Calculated properties

1. AlGaAs$_{2}$ (100) [zincblende (110)]/InGaP$_{2}$ (112) [zincblende (110)], lattice match 3: r2SCAN+rVV10 with dielectric-dependent hybrid r2SCAN band edges (remark: not checked against measurements) valence band offset E$_{v}$(AlGaAs$_{2}$) − E$_{v}$(InGaP$_{2}$) 0.11 eV, conduction band offset E$_{c}$(AlGaAs$_{2}$) − E$_{c}$(InGaP$_{2}$) 0.06 eV
2. Pm-3m SrZrO3(110) on Pnma SnS(100): r2SCAN+rVV10 with HSE06 band edges valence band offset E$_{v}$(SrZrO$_{3}$) − E$_{v}$(SnS) -2.73 eV, conduction band offset E$_{c}$(SrZrO$_{3}$) − E$_{c}$(SnS) 0.891 eV
3. silver gallium selenide (101)/thallium monoselenide (100): r2SCAN+rVV10 with HSE06 band edges valence band offset E$_{v}$(AgGaSe$_{2}$) − E$_{v}$(TlSe) -0.593 eV, conduction band offset E$_{c}$(AgGaSe$_{2}$) − E$_{c}$(TlSe) 0.273 eV
4. arsenic triselenide (010)/lanthanum yttrium oxide (001): r2SCAN+rVV10 with HSE06 band edges valence band offset E$_{v}$(As$_{2}$Se$_{3}$) − E$_{v}$(LaYO$_{3}$) 1.09 eV, conduction band offset E$_{c}$(As$_{2}$Se$_{3}$) − E$_{c}$(LaYO$_{3}$) -3.30 eV
5. KPrTe$_{2}$ (10$\bar{1}$4)/magnesium oxide (100): r2SCAN+rVV10 with HSE06 band edges (remark: 4f levels left out) valence band offset E$_{v}$(KPrTe$_{2}$) − E$_{v}$(MgO) 2.33 eV, conduction band offset E$_{c}$(KPrTe$_{2}$) − E$_{c}$(MgO) -2.76 eV
6. neodymium diselenide (100)/indium phosphide (100): r2SCAN+rVV10 with HSE06 band edges (remark: 4f levels left out) valence band offset E$_{v}$(NdSe$_{2}$) − E$_{v}$(InP) -0.0168 eV, conduction band offset E$_{c}$(NdSe$_{2}$) − E$_{c}$(InP) -0.955 eV
7. indium arsenide (110)/magnesium oxide (100): r2SCAN+rVV10 with HSE06 band edges valence band offset E$_{v}$(InAs) − E$_{v}$(MgO) 1.42 eV, conduction band offset E$_{c}$(InAs) − E$_{c}$(MgO) -4.99 eV
8. P-3m1 ZrS2(0001) on P42/nmc HfO2(101): r2SCAN+rVV10 with HSE06 band edges valence band offset E$_{v}$(ZrS$_{2}$) − E$_{v}$(HfO$_{2}$) 0.962 eV, conduction band offset E$_{c}$(ZrS$_{2}$) − E$_{c}$(HfO$_{2}$) -3.67 eV